First-principles data

According to r²SCAN+rVV10, the (010) facet of monoclinic AlSc<sub>2</sub>Y<sub>3</sub>N<sub>6</sub> in C2/m, #12 (4.9 Å film) has a specific surface energy of 3.00 J/m2.

According to DFT (r2SCAN), the (10-10) facet of WC-type CrC in P-6m2, #187 (no spin) has a specific surface energy of 2.84 J/m2.

According to DFT (r2SCAN), the (102) surface of AgAlSi2As2P2 in P-4 (remark: may be polar) has a specific surface energy of 0.71 J/m2.

According to DFT (r2SCAN), the (100) facet of tetragonal Cu<sub>4</sub>CaP<sub>2</sub> in P4<sub>2</sub>/mnm, #136 (outermost layer P, subsurface Cu) has a specific surface energy of 1.22 J/m2.

At the PET-OMAD-S (machine-learned potential) level, the (10-10) surface of La2PdAl6 in P-3m1 (15.7 Å film) shows a specific surface energy of 0.88 J/m2.

According to DFT (r2SCAN), the (010) facet of orthorhombic V<sub>5</sub>Si in Cmmm, #65 (12.2 Å film) has a specific surface energy of 3.10 J/m2.

According to DFT (r2SCAN), the (001) facet of orthorhombic Ni<sub>3</sub>Fe<sub>13</sub> in Amm2, #38 has a specific surface energy of 2.39 J/m2.

According to PET-OMAD-S (machine-learned potential), the (100) surface of MgTaRh2 in I4/mmm (6.3 Å film) has a specific surface energy of 1.88 J/m2.

According to DFT (r2SCAN), the (111) facet of cubic InAg<sub>2</sub>Mg in Fm-3m, #225 (outermost layer half a plane of In, subsurface Ag) has a specific surface energy of 1.02 J/m2.

At the DFT (r2SCAN) level, the (101) facet of tetragonal GaAuV in P4/nmm, #129 (outermost layer Au, subsurface V) shows a specific surface energy of 1.57 J/m2.

According to DFT (r2SCAN), the (31-1) facet of monoclinic Sn<sub>3</sub>Ba<sub>2</sub>S<sub>8</sub> in C2/m, #12 (remark: perhaps lowered by a distortion) has a specific surface energy of 0.40 J/m2.

According to HISS, the (11-20) facet of rhombohedral AuPd<sub>2</sub>Ba in R-3m, #166 (11.6 Å film) (remark: doubtful: it includes the strain energy of another functional's geometry) has a specific surface energy of 0.81 J/m2.